{"compound": "monoclinic Li5CuO4", "space_group": "#12", "method": "PBEsol", "volume of the conventional unit cell (Z = 2) [Å³]": 187.3}
{"compound": "tetragonal Mn2GaAlIn2", "space_group": "#99", "method": "r²SCAN", "remark": "not the ground state", "cell volume V [Å³]": 111.6, "number of atoms in the cell": 6, "volume per atom [Å³]": 18.59}
{"compound": "orthorhombic BaBiLiSSe2", "space_group": "#63", "method": "PBEsol", "unit cell volume (24 atoms) [Å³]": 609.8}
{"compound": "rhombohedral CaGaBr3", "space_group": "#148", "method": "vdW-DF3-opt2", "volume of the conventional unit cell (hexagonal axes) [Å³]": 990.0, "number of atoms in the cell": 30}